DFT results

r2SCAN gives Ge2Rh2Sr3 (I4/mmm) a ΔHf of -0.64 eV per atom. r2SCAN gives BeGeP2 (I-42d) a ΔHf of -0.34 eV per atom. PET-OMAD-S (machine-learned potential) gives AlIn3P4 (P-43m) a ΔHf of -0.29 eV per atom. When BrLiO3 (phase not stated) is measured, the formation enthalpy is -356.4 kJ/mol (single crystal, 298 K). PBEsol predicts that BrLiO3 (R3m) has a ΔHf of -0.67 eV per atom. PBEsol gives Fe4LuSi2 (P4_2/mnm) a ΔHf of -0.53 eV per atom. r2SCANh predicts that BCuS2 (Pca2_1) has a ΔHf of -0.48 eV per atom. r2SCAN+rVV10 gives BaBr2GeSr2 (P-3m1) a ΔHf of -1.48 eV per atom. r2SCAN gives Br4CCa4 (I4/mmm) a ΔHf of -1.55 eV per atom. rev-vdW-DF2 predicts that BeGa2Se4 (I-4) has a ΔHf of -0.65 eV per atom. r2SCAN+rVV10 predicts that GaLiNbRh (F-43m) has a ΔHf of -0.56 eV per atom. r2SCAN predicts that AuN4Ti5 (R-3m) has a ΔHf of -1.65 eV per atom. r2SCAN+rVV10 predicts that GeKLaS4 (P2_1) has a ΔHf of -1.53 eV per atom. r2SCAN+D4 predicts that LiICl2 (R-3m) has a ΔHf of -1.11 eV per atom. r2SCAN+rVV10 predicts that Li2MgSe4Sn (I-42m) has a ΔHf of -1.09 eV per atom. PBEsol predicts that CuScSn (F-43m) has a ΔHf of -0.59 eV per atom. r2SCAN+rVV10 predicts that CF2NP (P2_1/m) has a ΔHf of -0.97 eV per atom.